First-principles data

crystal  symmetry  system  theory  result  observed
Rb2Mo3As3  P-6m2  -  PBEsol, quasi-harmonic to first order, at constant pressure, with the electrons' part, if any  constant-pressure heat capacity at 300 K calculated with PBEsol 196.8 J/(mol K)  -
HfTcRuSb  P4/nmm, #129  element: Sb  PBEsol, harmonic  PBEsol first phonon gap edge ratio (upper/lower, 1 if gapless) 1; harmonic ZPVE at the GGA-PBEsol level 30.7 meV/atom; S_vib (298 K, PBEsol) 129.6 J/(mol K); PBEsol antimony phonon band center 160 cm⁻¹; PBEsol average force constant of antimony 196 N/m; PBEsol rms displacement of Sb along one axis at 0 K 0.0308 Å  -
WC-type molybdenum monocarbide (MoC)  -  -  PET-OMAD-S (machine-learned potential)  entropy (298.15 K) 28.20 J/(mol K)  MoC (phase not stated): standard entropy = 36.7 J/(mol K) (298.15 K)
MgRuGe  Pnma, #62  element: Ge  a learned potential, harmonic, on a structure that the potential relaxed and DFT didn't  ω_upper/ω_lower of the lowest phonon gap (MLIP, 1 if none) 1; vibrational zero-point energy calculated with a machine learning force field 34.9 meV/atom; MLIP vibrational entropy S_vib at 298 K 92.1 J/(mol K); average vibrational frequency of Ge from a machine-learning potential 189 cm⁻¹; 1D u_rms (Ge, 298 K, ML potential) 0.085 Å  -